DFT results

Q: What does r2SCAN give for Mn5Ge3 in P63/mcm?
A: The mean Bader charge (Mn) is 0.48 e and the mean Bader charge (Ge) is -0.80 e.

Task: estimate the r²SCAN+rVV10 result for YIn2AlS6 in C2/c.
Answer: mean Bader charge (Y) 2.07 e, mean Bader charge (In) 1.41 e, mean Bader charge (Al) 2.34 e and mean Bader charge (S) -1.21 e

Task: estimate the r2SCAN result for TaO(PO4) in Pnma.
Answer: mean Bader charge (Ta) 3.16 e, mean Bader charge (P) 3.94 e and mean Bader charge (O) -1.42 e

Task: estimate the r²SCAN+rVV10 result for K3AuSe2 in R-3c.
Answer: mean Bader charge (K) 0.80 e, mean Bader charge (Au) -0.31 e and mean Bader charge (Se) -1.04 e

Q: What does r²SCAN+rVV10 give for Ba6Pd2TlBr3 in C2/m?
A: The mean Bader charge (Ba) is 1.24 e, the mean Bader charge (Pd) is -1.57 e, the mean Bader charge (Tl) is -1.66 e and the mean Bader charge (Br) is -0.89 e.

Task: estimate the r2SCAN result for V3Al in P4/mmm.
Answer: mean Bader charge (V) 0.09 e and mean Bader charge (Al) -0.27 e

Task: estimate the r2SCAN result for LaAu5Al2 in Immm.
Answer: mean Bader charge (La) 1.73 e, mean Bader charge (Au) -1.09 e and mean Bader charge (Al) 1.85 e

Task: estimate the r2SCAN result for RbBeAsO4 in Pna21.
Answer: mean Bader charge (Rb) 0.89 e, mean Bader charge (Be) 1.77 e, mean Bader charge (As) 2.88 e and mean Bader charge (O) -1.38 e

Q: What does r²SCAN+rVV10 give for KCdSeF in P63mc?
A: The mean Bader charge (K) is 0.86 e, the mean Bader charge (Cd) is 0.90 e, the mean Bader charge (Se) is -0.93 e and the mean Bader charge (F) is -0.83 e.

Q: What does r²SCAN+rVV10 give for Ag3In2GaSe6 in C2?
A: The mean Bader charge (Ag) is 0.33 e, the mean Bader charge (In) is 1.14 e, the mean Bader charge (Ga) is 1.09 e and the mean Bader charge (Se) is -0.73 e.

Q: What does r²SCAN+U give for MgMn4O8 in P-1?
A: The mean Bader charge (Mg) is 1.77 e, the mean Bader charge (Mn) is 1.90 e and the mean Bader charge (O) is -1.17 e.

Task: estimate the r²SCAN+rVV10 result for Hg2TeSe in I-42d.
Answer: mean Bader charge (Hg) 0.30 e, mean Bader charge (Te) -0.16 e and mean Bader charge (Se) -0.44 e

Q: What does r2SCAN give for ScW2Mo8 in C2/m?
A: The mean Bader charge (Sc) is 1.34 e, the mean Bader charge (W) is -0.09 e and the mean Bader charge (Mo) is -0.15 e.

Task: estimate the r²SCAN+rVV10 result for C30H22Cl6N6Pd in P-1.
Answer: mean Bader charge (Pd) 0.85 e, mean Bader charge (C) 0.20 e, mean Bader charge (N) -1.26 e, mean Bader charge (H) 0.09 e and mean Bader charge (Cl) -0.19 e

Task: estimate the r²SCAN+rVV10 result for C18H16CdN14O2 in P-1.
Answer: mean Bader charge (Cd) 1.36 e, mean Bader charge (C) 0.39 e, mean Bader charge (O) -1.26 e, mean Bader charge (N) -0.69 e and mean Bader charge (H) 0.24 e

Q: What does r²SCAN+rVV10 give for La2Bi2TeSe in P4mm?
A: The mean Bader charge (La) is 1.68 e, the mean Bader charge (Bi) is -0.46 e, the mean Bader charge (Te) is -1.17 e and the mean Bader charge (Se) is -1.28 e.

Q: What does r2SCAN give for Sc2Fe5GeB2 in P4/mbm?
A: The mean Bader charge (Sc) is 1.50 e, the mean Bader charge (Fe) is -0.11 e, the mean Bader charge (Ge) is -0.60 e and the mean Bader charge (B) is -0.93 e.

Task: estimate the r²SCAN+rVV10 result for K2MgHf2Se6 in C2/m.
Answer: mean Bader charge (K) 0.81 e, mean Bader charge (Mg) 1.69 e, mean Bader charge (Hf) 2.14 e and mean Bader charge (Se) -1.27 e

Q: What does r2SCAN give for LiBiSe2 in R-3m?
A: The mean Bader charge (Li) is 0.91 e, the mean Bader charge (Bi) is 1.18 e and the mean Bader charge (Se) is -1.04 e.

Q: What does r2SCAN give for CeHf2N4 in Cmcm?
A: The mean Bader charge (Ce) is 2.05 e, the mean Bader charge (Hf) is 2.39 e and the mean Bader charge (N) is -1.71 e.

Task: estimate the r2SCAN result for Cs2AmO4 in I4/mmm.
Answer: mean Bader charge (Cs) 0.85 e, mean Bader charge (Am) 2.52 e and mean Bader charge (O) -1.06 e

Task: estimate the r²SCAN+rVV10 result for La4Sb3S in P2/c.
Answer: mean Bader charge (La) 1.60 e, mean Bader charge (Sb) -1.64 e and mean Bader charge (S) -1.47 e

Q: What does r2SCAN give for NbIrB3 in Cmcm?
A: The mean Bader charge (Nb) is 1.48 e, the mean Bader charge (Ir) is -0.28 e and the mean Bader charge (B) is -0.40 e.

Q: What does r2SCAN give for PdPt2In4 in R-3m?
A: The mean Bader charge (Pd) is -0.54 e, the mean Bader charge (Pt) is -1.15 e and the mean Bader charge (In) is 0.71 e.

Task: estimate the r2SCAN result for TiNbMoCo in F-43m.
Answer: mean Bader charge (Ti) 1.25 e, mean Bader charge (Nb) 0.67 e, mean Bader charge (Mo) -0.96 e and mean Bader charge (Co) -0.96 e

Task: estimate the r2SCAN result for HfZr2TaN in P4/mmm.
Answer: mean Bader charge (Hf) 1.10 e, mean Bader charge (Zr) 1.21 e, mean Bader charge (Ta) -1.50 e and mean Bader charge (N) -2.01 e

Q: What does r2SCAN give for Sr2PdSn2 in C2/m?
A: The mean Bader charge (Sr) is 1.35 e, the mean Bader charge (Pd) is -1.04 e and the mean Bader charge (Sn) is -0.83 e.

Q: What does r²SCAN+rVV10 give for C7H4BClF3KO in P21/c?
A: The mean Bader charge (F) is -0.86 e.

Task: estimate the r2SCAN result for CrAl2 in Pnma.
Answer: mean Bader charge (Cr) -0.15 e and mean Bader charge (Al) 0.08 e

Q: What does r2SCAN give for Cu2PdSiS4 in I-42m?
A: The mean Bader charge (Cu) is 0.60 e, the mean Bader charge (Pd) is 0.33 e, the mean Bader charge (Si) is 2.63 e and the mean Bader charge (S) is -1.04 e.

Q: What does r2SCAN give for TaNb2W in P4/mmm?
A: The mean Bader charge (Ta) is 0.06 e, the mean Bader charge (Nb) is 0.40 e and the mean Bader charge (W) is -0.86 e.

Q: What does r2SCAN give for Mg2CoGe2 in C2/m?
A: The mean Bader charge (Mg) is 1.60 e, the mean Bader charge (Co) is -0.65 e and the mean Bader charge (Ge) is -1.27 e.